First-principles data

When monolayer ScOBr stacked on monolayer SnS is calculated with r²SCAN+rVV10 with HSE06 band edges (remark: this method failed a lab check: barrier for holes), the valence-band edge of SnS above that of ScOBr is 3.05 eV.
We ran r²SCAN+rVV10 with HSE06 band edges on monolayer MoSi2N4 stacked on monolayer HfS2 (remark: this method failed a lab check: barrier for holes) and found that its valence-band edge of HfS2 above that of MoSi2N4 is -0.940 eV.
When monolayer TeO2 stacked on monolayer HfSe3 is calculated with r²SCAN+rVV10 with HSE06 band edges (remark: this method failed a lab check: barrier for holes), the valence-band edge of HfSe3 above that of TeO2 is 0.908 eV.
We ran r²SCAN+rVV10 with HSE06 band edges on monolayer MgAl2S4 stacked on monolayer ZrSe3 (remark: this method failed a lab check: barrier for holes) and found that its valence-band edge of ZrSe3 above that of MgAl2S4 is 0.153 eV.
When ZnPS3 on In2Se3-oct is calculated with r²SCAN+rVV10 with HSE06 band edges (remark: this method failed a lab check: barrier for holes), the valence-band edge of In2Se3-oct above that of ZnPS3 is -0.107 eV.
When monolayer TiNBr stacked on monolayer MoSeS is calculated with r²SCAN+rVV10 with HSE06 band edges (remark: this method failed a lab check: barrier for holes), the valence-band edge of MoSeS above that of TiNBr is 0.640 eV.
We ran r²SCAN+rVV10 with HSE06 band edges on monolayer GaSe stacked on monolayer PdSe2 (remark: this method failed a lab check: barrier for holes) and found that its valence-band edge of PdSe2 above that of GaSe is 0.431 eV.
When monolayer MoS2 stacked on monolayer ZrSSe is calculated with r²SCAN+rVV10 with HSE06 band edges (remark: this method failed a lab check: barrier for holes), the valence-band edge of ZrSSe above that of MoS2 is -0.0755 eV.